Simulation summary

Zr3Co8Ga [R3m, rhombohedral]
functional: r²SCAN + SOC
magnetic hardness parameter κ: 0.69
theoretical limit of the magnetic energy product (BH)_max: 88 kJ/m³
μ₀M_spin: 0.67 T